Calculated properties

Task: estimate the r²SCAN result for a (211)-oriented surface of Cu4Se4V (space group No. 215).
Answer: surface energy 0.4 J/m²